SnIn4S7 (space group P-3m1) was studied in rVV10, where its wavenumber of the lowest-lying optical phonon at the Brillouin zone centre (negative if imaginary) equals -95.77 1/cm. Within r2SCAN+rVV10 with HSE06 band edges, R3m MoS2(0001) on P63mc ZnO(0001)A is found to have a valence band offset of MoS2 with respect to ZnO of 0.119 eV and a conduction band offset of MoS2 with respect to ZnO of -0.992 eV. Within r²SCAN, Zn2GaO2N(010) (space group Cmc21) (remark: on (010), O next to Zn, H to O) is found to have a kinetic barrier to dissociation of surface-bound H2O with the r2SCAN meta-GGA of 0.20 eV and an energy of dissociatively adsorbed H2O with adjacent fragments, using the r²SCAN functional of -1.39 eV. ScIrPdGa (space group I-4m2) was studied in r²SCAN, where its optical reflectivity R at 450 nm equals 47 %, its optical reflectivity R at 550 nm equals 47 %, its optical reflectivity R at 633 nm equals 56 % and its optical reflectivity R at 650 nm equals 58 %. Within r²SCAN, TaNb2Mn3(100) (space group P4/mmm) (terminated by a half-occupied layer of Mn over TaNb2) is found to have a work function of 3.96 eV. Within HSE06+D3(BJ), C4H5N3O2 (space group P1) (at 3 GPa) is found to have a theoretical energy gap of 3.23 eV. ordered W1.5Mo1.5Al (space group R32) was studied in r²SCAN, where its unit-cell edge length a equals 7.012 Å, its unit-cell parameter c equals 8.587 Å, its theoretical density equals 12.17 g/cc and its mean nearest-neighbour distance equals 2.551 Å. Within r2SCAN+rVV10, AgZnInSe3 (space group Cm) is found to have a cell volume per atom of 25.8 A^3/atom. P21/c NdS2(011) on C2/c VS4(11-1) was studied in r2SCAN+rVV10 with HSE06 band edges (remark: 4f levels left out), where its valence band offset of NdS2 with respect to VS4 equals 0.83 eV and its conduction band offset of NdS2 with respect to VS4 equals 0.29 eV. Within HSE06, Ir_Ge in a-Ge–O (33.3 at.% Ge and 66.7 at.% O) (remark: this method missed its lab check; a learned potential made the glass; often inside a band) is found to have a site-to-site standard deviation of the vertical transition level (-1 → -2) relative to the valence band maximum of 0.54 eV. H_i in Sr3SbBO3 (space group P63/mmc) (in the growth that favours it most) was studied in r2SCAN with HSE06 band edges, where its E_f(q = +1, E_F = E_VBM) equals 0.43 eV, its E_f(q = 0, E_F = E_VBM) equals 1.63 eV and its E_f(q = -1, E_F = E_VBM) equals 3.08 eV. Within CHGNet 0.3.0+D3(BJ) (machine-learned potential), an isolated sheet of SnI2O6F2 (space group P21) (2 layers) is found to have a cleavage energy E_cl of 0.32 J/m^2.